First-principles data

We ran r2SCAN+rVV10 on Bi₂Te₃ (0001) covered by ThN (100) and found that its minimum distance across the interface d_min is 3.23 Å.

When Y₃ScO (space group Pm3̄m) is calculated with SG4, the DOS within ~0.2 eV of EF is 1.195 states/eV per atom, the polycrystalline shear modulus in the Voigt-Reuss-Hill approximation is 28.76 GPa, the Young's modulus (Voigt–Reuss–Hill average) is 75.85 GPa, the elastic stiffness constant C11 is 85.11 GPa, the elastic stiffness constant C12 is 62.09 GPa and the elastic stiffness constant C44 is 52.14 GPa.

When barium tellurate (space group P2₁/c) (evaluated at temperature T = 600 K) is calculated with r²SCAN, the lattice thermal conductivity κL is 1.2 W/m-K, the lattice thermal conductivity without isotope scattering is 1.2 W/m-K, the κ_lat (grain size 100 nm) is 1.0 W/m-K, the phononic thermal diffusivity is 0.52 mm²/s, the CV is 2.26 MJ/(m³ K) and the heat-capacity-weighted anharmonic phonon linewidth as a percentage of frequency is 3.9.

We ran r²SCAN on Ca₄Au₃Sn (space group Pmm2) and found that its elastic modulus c11 is 57.9 GPa, its elastic modulus c12 is 38.0 GPa, its elastic modulus c13 is 32.6 GPa, its elastic modulus c22 is 87.5 GPa, its elastic modulus c23 is 37.7 GPa and its elastic modulus c33 is 89.9 GPa.

When CaNpO2(SeO3)2 (space group P-1) is calculated with r²SCAN, the electron effective mass along the b axis is 7.6 m_0.

We ran r²SCAN on Pd₅Al (space group Pnma) and found that its bulk modulus is 178 GPa.

When La₂PdPt₄As₃ (space group P4̄m2) is calculated with r²SCAN, the mean atomic volume is 19.7 A^3/atom.

We ran r²SCAN on BaAu₆Al₄ (space group P1) and found that its ΔHf is -0.51 eV/atom.

We ran r²SCAN on SrGaSn₂ (space group C2/c) (remark: elastically unstable) and found that its elastic modulus c11 is 58.1 GPa, its elastic modulus c12 is 34.1 GPa, its elastic modulus c13 is 24.6 GPa, its elastic modulus c22 is 66.4 GPa, its elastic modulus c23 is 22.4 GPa and its elastic modulus c33 is 70.2 GPa.

We ran r2SCAN+U on InGaTiF6 (space group C2) and found that its energy above hull (E_hull) is 150 meV per atom and its volumetric mass density is 3.35 g/cc.

When TiAl₅ (space group P2/m) is calculated with r²SCAN, the formation energy ΔEcp relative to the most competing phases is 73 meV per atom and the density of states at the Fermi level is 0.42 per eV per atom.

When V₅W₆Mo (space group Immm) is calculated with r²SCAN, the partial DOS of V 3d states at EF per eV and V atom is 0.58, the partial DOS of W 5d states at EF per eV and W atom is 0.39 and the partial DOS of Mo 4d states at EF per eV and Mo atom is 0.27.